We ran DFT-PBEsol on Ge1 Mg4 O8 Si1 (P3m1) and found that its volume of the unit cell is 150.7 Å³ and its number of atoms in the cell is 14.

We ran DFT-r2SCAN on As1 K1 Zn1 (P6$_{3}$/mmc) and found that its volume of the unit cell is 157.3 Å³ and its number of atoms in the cell is 6.

We ran DFT-r2SCAN on ScGa2N3 (Cmc21) and found that its volume of the unit cell is 295.0 Å³ and its number of formula units Z is 4.

We ran OFR2 on Ba2TaNO3 (Cmcm) and found that its volume of the unit cell (28 atoms) is 448.9 Å³ and its volume per atom is 16.03 Å³.

We ran SevenNet-0 (machine-learned potential) on Mo1 O9 W2 (Cmmm) and found that its volume of the unit cell (Z = 2) is 344.7 Å³ and its volume per atom is 14.36 Å³.

When Ni2 Sc2 Zn1 (Immm) is calculated with PET-OMAD-S (machine-learned potential), the volume of the unit cell is 153.4 Å³, the number of formula units Z is 2 and the volume per atom is 15.34 Å³.

When B1 Mo1 W1 (P4/mbm) is calculated with DFT-r2SCAN, the volume of the unit cell is 146.5 Å³, the number of atoms in the cell is 12 and the volume per atom is 12.21 Å³.

We ran MACE-MPA-0 (machine-learned potential) on Al1 Ga1 In6 Te8 (Amm2) and found that its volume of the unit cell (32 atoms) is 1078 Å³ and its volume per atom is 33.69 Å³.

When Ni1 Ru1 (Pmmn) is calculated with SOGGA, the volume of the unit cell is 47.40 Å³ and the number of formula units Z is 2.

We ran DFT-r2SCAN on As3 Sb1 Sc8 Te4 (R$\bar{3}$m) and found that its volume of the unit cell (hexagonal axes) is 1134 Å³, its number of atoms in the cell is 48 and its volume per atom is 23.63 Å³.

When AgRu (R-3m) is calculated with DFT-PBEsol, the volume of the unit cell (hexagonal axes) is 88.94 Å³, the number of atoms in the cell is 6 and the volume per atom is 14.82 Å³.

When Ir1 Ni1 W2 (Pmm2) is calculated with DFT-HSE06, the volume of the unit cell is 55.85 Å³ and the number of atoms in the cell is 4.

We ran revPBE on hcp Hf (P6$_{3}$/mmc) and found that its volume of the unit cell is 45.94 Å³ and its number of atoms in the cell is 2.

We ran rev-vdW-DF2 on Se4 Ti1 W1 (P$\bar{6}$m2) and found that its volume of the unit cell (6 atoms) is 127.2 Å³.

When Cr1 F3 Ir2 Mn1 O5 (Pmn2$_{1}$) is calculated with DFT-r2SCAN, the volume of the unit cell is 266.6 Å³, the number of atoms in the cell is 24 and the volume per atom is 11.11 Å³.

When H1 Na1 O4 Se1 (P2$_{1}$/c) is calculated with MACE-MPA-0 (machine-learned potential), the volume of the unit cell is 392.6 Å³ and the number of formula units Z is 4.

We ran DFT-r2SCAN on Ag1 Au6 Sr2 Zn1 (C2/m) and found that its volume of the unit cell is 471.2 Å³, its number of formula units Z is 2 and its volume per atom is 23.56 Å³.

When Ag16 Bi1 Cu8 P7 S32 (I$\bar{4}$) is calculated with r2SCANh, the volume of the unit cell is 2609 Å³ and the number of atoms in the cell is 128.

We ran PET-MAD-S 1.6+D3(BJ) (machine-learned potential) on Cs2 F6 Na1 Rh1 (Fm$\bar{3}$m) and found that its volume of the unit cell is 654.3 Å³ and its number of atoms in the cell is 40.

When alpha-Fe$_{2}$O$_{3}$ (R$\bar{3}$c) is calculated with BEEF-vdW, the volume of the unit cell (hexagonal axes, 30 atoms) is 308.7 Å³.

We ran DFT-r2SCAN on Co2 Pa1 Si2 (I4/mmm) and found that its volume of the unit cell is 144.6 Å³, its number of atoms in the cell is 10 and its volume per atom is 14.46 Å³.

We ran DFT-PBEsol on Br2 Cl2 I2 Rb2 Te1 (C2/m) and found that its volume of the unit cell is 642.5 Å³, its number of atoms in the cell is 18 and its volume per atom is 35.69 Å³.

When Hg1 Se2 Te1 Zn2 (Imm2) is calculated with r2SCAN+D4+SOC, the volume of the unit cell (12 atoms) is 315.3 Å³.

We ran DFT-r2SCAN on La6YMg (P4/mmm) and found that its volume of the unit cell (Z = 1) is 287.8 Å³ and its volume per atom is 35.98 Å³.